DFT results

In3Ti3Sc in #176 by r2SCAN => mean atomic volume 20.1 Å3/atom
Ti5Sc in #189 by r2SCAN => elastic shear modulus 48.6 GPa, Young's modulus E 123 GPa, Poisson coefficient 0.26, crystallographic density Dx 4.30 g/cm3, bulk modulus B 87.0 GPa, universal anisotropy 0.04
Ag3AsSe3 in #161 by r²SCAN shifted to the HSE06 gap => static index of refraction (electronic only) 2.95, electronic dielectric constant 8.69, refractive index n (λ = 589 nm) 3.47, double refraction at long wavelengths 0.273, birefringence Δn at 589 nm 0.445, photon energy at which the direct absorption coefficient reaches 1 μm⁻¹ 1.95 eV
SnIrSe4 in #12 by HSE06+D3(BJ) => mean atomic volume 21.7 Å3/atom
amorphous Hf0.55Lu0.34Al0.11O1.775 by r²SCAN+rVV10 (remark: a learned potential made the glass) => harmonic phonon specific heat at 500 K 0.328 J g⁻¹ K⁻¹, harmonic phonon specific heat at 600 K 0.339 J g⁻¹ K⁻¹
MoW2 in #63 by r2SCAN => elastic shear modulus 150 GPa, Young's modulus E 387 GPa
NiSi2 in Fm-3m, +2% uniaxial strain along [110] by optB88-vdW => lowest zone-center optical phonon frequency (negative if imaginary) 271.4 cm⁻¹
C6H10Ba2O12S2 in #11 by r²SCAN+rVV10 => per-atom electron population of the occupied O(2p) states 5.0, occupied O 2p band center relative to the valence band maximum -3.96 eV, per-atom electron population of the occupied S(3p) states 1.4, occupied S 3p band center relative to the valence band maximum -7.34 eV
Mg(ClO4)2·2H2O in #12 by r²SCAN with spin–orbit coupling => spin-orbit-induced spin splitting in the valence band 0.00 meV, valence-band spin-splitting strength αv 0.00 eV Å, spin-orbit-induced spin splitting in the conduction band 0.00 meV, spin-splitting strength α in the conduction band 0.00 eV Å
ZrCs2Cl6 in #164, uniaxial [1-100] strain of +1.5% by vdW-DF-cx => energy relative to the unstrained structure 0.401 meV atom⁻¹, σ_uniaxial (tensile > 0) 0.402 GPa
Sc2NaS3 in #194 by r²SCAN, from the optical spectrum => conduction-electron plasma energy 3.09 eV
In2ZnSc3 in #123 by r2SCAN => E_f -0.50 eV atom⁻¹
L12 Cu3Al by rSCAN => E_f -0.18 eV atom⁻¹; vs measured: Cu3Al (phase not stated): formation enthalpy = -16.8 kcal/mol (298 K)
Sn5Ge4Si in #82 by r²SCAN+SOC => near-Fermi-level density of states (DOS, window half-width ≈ 0.4 eV) 0.028 states/eV per atom, enthalpy of mixing ΔH_mix from the I-4 end members Ge9Si and Sn9Si 33.06 meV atom⁻¹
AuPt4Sr2Ge3 in #115 by r2SCAN => distance between the nearest platinum and germanium atoms 2.42 Å, distance between the nearest platinum and gold atoms 2.66 Å, distance between the nearest strontium and platinum atoms 3.32 Å
In2GaPSb2 in P3m1 by PBEsol => G_VRH 25.52 GPa, modulus of elasticity (Hill average) 65.68 GPa, elastic tensor component C11 88.76 GPa, elastic tensor component C12 35.03 GPa, elastic tensor component C13 28.84 GPa, elastic tensor component C33 99.80 GPa
Pt3IrGe4 in #6 by r2SCAN => plasma frequency 3.39 eV, root-mean-square Fermi velocity 5.09 ×10⁵ m/s, bulk resistivity × electron mean free path 24.2 ×10⁻¹⁶ Ω m², smallest intraband plasma frequency 2.88 eV, ωp,max 4.13 eV, ρ0λ along the best axis 18.5 ×10⁻¹⁶ Ω m²
Bi2NiCrO6 in P21/c by r²SCAN+U => per-atom electron population of the occupied Bi(6s) states 1.8, DOS-weighted average of E − EF over occupied Bi 6s states -8.73 eV, per-atom electron population of the occupied Bi(6p) states 1.3, DOS-weighted average of E − EF over occupied Bi 6p states -4.59 eV, per-atom electron population of the occupied Ni(3d) states 8.2, DOS-weighted average of E − EF over occupied Ni 3d states -3.54 eV
RuInO4 in #13, temperature: 300 K by r2SCAN => cubic-to-harmonic force ratio in percent at classical thermal displacements 15, four-phonon percentage of the total scattering rate of heat-carrying phonons 4, 100 × κC/(κP + κC) 2
Ti2BaCaO6 in #99, at the lattice parameters of CaPbTi2O6 by PBEsol => theoretical band gap 1.72 eV
CrLaO3 in #167 by PBEsol+DMFT (remark: not the ground state) => maximum long-time d-shell magnetic moment in the paramagnetic phase 2.884 μB, max. d-shell μ_inst 3.029 μB
NiHfSrAs2 in #119 by HSE06 (remark: without LO-TO splitting) => top zone-centre optical mode 244 cm⁻¹
Ti5B2Sb in I4/mcm by r2SCAN => ⟨V_Bader⟩(Ti) 11.4 Å³, ⟨V_Bader⟩(B) 14.5 Å³, ⟨V_Bader⟩(Sb) 30.6 Å³
o-HfO2 in #29, V_{O}-Al_{Hf} by PBE0 => E_bind for Al_{Hf}[0] + V_{O}[2+] ⇌ (Al_{Hf}–V_{O})[2+] (positive = bound) 0.88 eV, E_bind for Al_{Hf}[-] + V_{O}[2+] ⇌ (Al_{Hf}–V_{O})[+] (positive = bound) 1.24 eV, E_bind for Al_{Hf}[-] + V_{O}[+] ⇌ (Al_{Hf}–V_{O})[0] (positive = bound) 0.85 eV, E_bind for Al_{Hf}[-] + V_{O}[0] ⇌ (Al_{Hf}–V_{O})[-] (positive = bound) 0.31 eV